DFT results

Task: estimate the GGA-PBEsol result for ThCu₂Sn₂ [No. 129].
Answer: cell volume V 202.4 Å³ and number of formula units Z 2